Calculated properties

PET-OMAD-S (machine-learned potential) predicts that antifluorite Mg₂Sn in #225 has a unit cell volume (Z = 4) of 305.9 Å³.
MACE-MPA-0 (machine-learned potential) gives TaVCr4Mo2 in P-4m2 a unit cell volume of 111.1 Å³ and a number of formula units Z of 1.
HSE06 gives CaO₆Pb₂Ru in #148 a unit cell volume (hexagonal axes, 30 atoms) of 412.3 Å³.
PET-MAD-S 1.6 (machine-learned potential) predicts that CRu₆Ti₂ in #225 has a unit cell volume (Z = 4) of 478.8 Å³ and a volume per atom of 13.30 Å³.
PBEsol gives Co₂Si in #225 a unit cell volume (Z = 4) of 141.6 Å³ and a volume per atom of 11.80 Å³.
r2SCAN gives GeSi₂Sn in #160 a unit cell volume (hexagonal axes) of 289.8 Å³, a number of atoms in the cell of 12 and a volume per atom of 24.15 Å³.
PBE predicts that Pb₃SSeTe in #44 has a unit cell volume of 368.7 Å³ and a number of atoms in the cell of 12.
r²SCAN+rVV10 predicts that FeTe in #67 has a unit cell volume (8 atoms) of 201.1 Å³.
revTPSS gives NaCl-type STh a unit cell volume (Z = 4) of 184.8 Å³.
PET-OMAD-S (machine-learned potential) gives Ge₂Si₂WZr in #38 a unit cell volume (Z = 4) of 369.9 Å³.
MACE-MPA-0 (machine-learned potential) gives Pd3Zn in P-6m2 a unit cell volume (Z = 1) of 60.91 Å³ and a volume per atom of 15.23 Å³.
LDA gives Ge₃Ni₄Si in #11 a unit cell volume of 199.8 Å³, a number of formula units Z of 2 and a volume per atom of 12.49 Å³.
r²SCAN+rVV10 predicts that AlN₂Sc in #156 has a unit cell volume of 44.88 Å³ and a number of formula units Z of 1.
HSE06 gives HfO₃Sr in #148 a unit cell volume (hexagonal axes) of 444.6 Å³ and a number of atoms in the cell of 30.
PBEsol gives BiSb in #123 a unit cell volume (Z = 1) of 62.60 Å³ and a volume per atom of 31.30 Å³.
r²SCAN+D3(BJ) predicts that FOP in #4 has a unit cell volume of 90.60 Å³ and a number of formula units Z of 2.
r2SCAN gives AuLa₂LiO₂S₂ in #115 a unit cell volume (8 atoms) of 144.1 Å³.
LDA predicts that Cd₂Mg₂SSe₅Zn₂ in #5 has a unit cell volume (24 atoms) of 588.5 Å³.
r2SCAN gives CNTi₂ in #123 a unit cell volume of 39.12 Å³ and a number of formula units Z of 1.
r2SCAN gives B₄Mn₂W in #71 a unit cell volume (Z = 2) of 119.4 Å³.
r²SCAN+U predicts that KNiO₂ in #12 has a unit cell volume of 274.9 Å³ and a number of atoms in the cell of 16.
r2SCAN predicts that Ca₄Ce₃N₈Pu in #166 has a unit cell volume (hexagonal axes) of 746.4 Å³ and a number of atoms in the cell of 48.
r2SCAN gives MgO₂Zn in #26 a unit cell volume of 94.43 Å³ and a number of atoms in the cell of 8.
r²SCAN+rVV10 predicts that CoMn₃Sb₅ in #20 has a unit cell volume of 2244 Å³ and a number of atoms in the cell of 108.